DFT results

- GaAl5Te6 [Cm, no. 8]: r2SCAN+rVV10 (remark: doubtful: it includes the strain energy of another functional's geometry) energy of mixing ΔE_mix (reference states: GaTe and AlTe, both in space group C2/m) -3.118 meV per atom
- BaNaB11C [Imm2, no. 44]: r2SCAN+rVV10 crystal density 3.34 g/cm^3, cohesive energy 6.05 eV per atom
- ScMn3Au12 [P4/mmm]: PBEsol+DMFT (remark: not the ground state) largest persistent d-electron local moment in the paramagnet 3.881 Bohr magnetons, largest instantaneous d-electron local moment 3.949 Bohr magnetons
- FeMg30CaO32 [P4/mmm, no. 123]: HSE06 magnitude of the largest Fe magnetic moment within atomic spheres 3.38 Bohr magnetons
- Pb4SnS5 [I4/mmm]: r2SCAN+rVV10 first-neighbor distance r(Sn–S) 2.89 Å, first-neighbor distance r(Pb–S) 2.93 Å
- U3Fr2S8 [C2/m, no. 12]: r2SCAN+rVV10 hull distance 31 meV per atom, crystal density 5.21 g/cm^3, heat of formation with spin-orbit effects included -1.630 eV per atom
- PtPdIrRu (1 0 0) [P4mm, no. 99], outermost layer IrPt, subsurface RuPd and, on the other side, outermost layer RuPd, subsurface IrPt: r2SCAN average surface formation energy 2.64 J/m^2, azimuthally averaged mean surface stress (tensile > 0) 2.3 N/m
- SrCoZn3 [Pm-3m]: r2SCAN (remark: metallic, and in good metals electrons carry most of the heat) B/G 2.28, longitudinal acoustic velocity 4.24 km/s, shear-wave speed c_s 2.23 km/s, v_m 2.49 km/s, Θ_D 274 K, lower limit of lattice thermal conductivity 0.66 W m-1 K-1